| crystal | symmetry | theory | result |
|---|---|---|---|
| barium calcium tungstate | I4/m, No. 87 | DFT (LDA) | volume of the unit cell 282.8 Å³; number of formula units Z 2 |
| MgSrNI | P-6m2, No. 187 | DFT-PBEsol | volume of the conventional unit cell (8 atoms) 171.1 Å³ |